ThCr2Si2-type NpCo$_{2}$Si$_{2}$ by DFT (PBEsol) (remark: not the ground state) => mean density of states in a window of roughly ±0.2 eV centred on E$_{F}$ 1.715 states/eV per atom, DOS spin polarization near E$_{F}$ 67.96 %, maximum atom-resolved spin moment 3.144 Bohr magnetons
Ti4PtGa (space group I422) by DFT (r2SCAN) => mean density of states in a window of roughly ±0.2 eV centred on E$_{F}$ 1.230 states/eV per atom
Ba$_{8}$Ca (space group I4/mmm), (110) surface plane, 9.0 Å slab by r2SCAN+SOC => mean density of states in a window of roughly ±0.2 eV centred on E$_{F}$ 1.500 states/eV per atom
nickel(II) telluride (NiTe) (space group I4/m), (100) surface plane, 13.6 Å slab by DFT (PBEsol) => mean density of states in a window of roughly ±0.2 eV centred on E$_{F}$ 0.521 states/eV per atom
Fe$_{3}$Zn (space group Fm-3m) by WC => mean density of states in a window of roughly ±0.2 eV centred on E$_{F}$ 1.057 states/eV per atom, ⟨v$_{F}$⟩ 1.937 10⁵ m/s, DOS spin polarization near E$_{F}$ -56.55 %, maximum atom-resolved spin moment 2.293 Bohr magnetons
LuZnSn (space group P6$_{3}$/mmc) by hybrid DFT (HSE06) => mean density of states in a window of roughly ±0.2 eV centred on E$_{F}$ 0.347 states/eV per atom
TiTa$_{2}$W$_{5}$ (space group I4/mmm) by hybrid DFT (HSE06) => mean density of states in a window of roughly ±0.2 eV centred on E$_{F}$ 0.764 states/eV per atom
FeIr8 (space group I4/mmm) by hybrid DFT (HSE06) => mean density of states in a window of roughly ±0.2 eV centred on E$_{F}$ 0.687 states/eV per atom, DOS spin polarization near E$_{F}$ 14.90 %, maximum atom-resolved spin moment 3.578 Bohr magnetons
Pt$_{2}$CoAl$_{3}$ (space group P4/mmm), uniaxial [110] strain of -0.75% by r2SCAN+SOC => mean density of states in a window of roughly ±0.2 eV centred on E$_{F}$ 0.408 states/eV per atom, strain energy E$_{s}$ 0.472 meV per atom, stress along the uniaxial loading direction (positive for tension) -1.438 GPa
Zr$_{6}$N (space group P-31m) by OFR2 => mean density of states in a window of roughly ±0.2 eV centred on E$_{F}$ 0.860 states/eV per atom
Ir$_{4}$Rh$_{4}$Ni, (110) slab, thickness ≈ 11 Å, indices referred to the ordered cell, Zn substituted for the outermost Ir by DFT (r2SCAN) => mean density of states in a window of roughly ±0.2 eV centred on E$_{F}$ 1.260 states/eV per atom
Pd$_{3}$AuZn$_{4}$ (space group P4/mmm), (110) surface plane, 10.2 Å slab by DFT (r2SCAN) (remark: doubtful) => mean density of states in a window of roughly ±0.2 eV centred on E$_{F}$ 0.306 states/eV per atom
NbCu2 (space group Immm) by DFT (PBEsol) => mean density of states in a window of roughly ±0.2 eV centred on E$_{F}$ 0.461 states/eV per atom, ⟨v$_{F}$⟩ 4.558 10⁵ m/s
W$_{2}$MoGeC$_{4}$ (space group P3m1), constrained to the W$_{2}$MoSiC$_{4}$ lattice by DFT (r2SCAN) => mean density of states in a window of roughly ±0.2 eV centred on E$_{F}$ 0.457 states/eV per atom
Hf$_{5}$Se$_{4}$ (space group I4/m) by HISS => mean density of states in a window of roughly ±0.2 eV centred on E$_{F}$ 0.293 states/eV per atom
Ti$_{5}$Co$_{4}$Pt (space group P4/mmm) by DFT (PBEsol) => mean density of states in a window of roughly ±0.2 eV centred on E$_{F}$ 1.139 states/eV per atom, DOS spin polarization near E$_{F}$ 12.48 %, maximum atom-resolved spin moment 0.546 Bohr magnetons
CaLa2Ga (space group P4mm) by SCAN => mean density of states in a window of roughly ±0.2 eV centred on E$_{F}$ 0.922 states/eV per atom, ⟨v$_{F}$⟩ 2.566 10⁵ m/s
Ag$_{2}$Cu$_{5}$ (space group I4/mmm), starting from the Immm structure by vdW-DF-C09 => mean density of states in a window of roughly ±0.2 eV centred on E$_{F}$ 0.294 states/eV per atom
Nb$_{3}$CrC$_{4}$ (space group Pm-3m), -2% (001) biaxial strain by LAK => mean density of states in a window of roughly ±0.2 eV centred on E$_{F}$ 0.283 states/eV per atom, DOS spin polarization near E$_{F}$ 0.63 %, maximum atom-resolved spin moment 2.453 Bohr magnetons
BaPtZn (space group P63/mmc) by r2SCAN+D3(BJ) => mean density of states in a window of roughly ±0.2 eV centred on E$_{F}$ 0.423 states/eV per atom
2H-TaS2 (space group P63/mmc), +3% biaxial strain in the (0001) plane by DFT (LDA) => mean density of states in a window of roughly ±0.2 eV centred on E$_{F}$ 0.865 states/eV per atom, strain energy E$_{s}$ 26.28 meV per atom, mean in-plane stress σ$_{∥}$ (positive = tensile) 7.668 GPa
BaIn$_{4}$Bi$_{2}$ (space group C2/m) by DFT (PBEsol) => mean density of states in a window of roughly ±0.2 eV centred on E$_{F}$ 0.477 states/eV per atom
Sr$_{2}$GaO$_{4}$ (space group I4/mmm), constrained to the Sr$_{2}$AlO$_{4}$ lattice by DFT (LDA) (remark: doubtful: the average over energy may be far from the value at the Fermi level itself, and can even change the other way) => mean density of states in a window of roughly ±0.2 eV centred on E$_{F}$ 1.294 states/eV per atom
V3B4 (space group Immm), +4.5% shear strain between [001] and [010] by AM05 => mean density of states in a window of roughly ±0.2 eV centred on E$_{F}$ 0.412 states/eV per atom